First-principles data

V12CuGa3 (Pmmm); r2SCAN; total spin moment per formula unit: 0.00 μB
Y2Zn2O5 (#62); r2SCAN; total magnetic moment: 0.00 μB per formula unit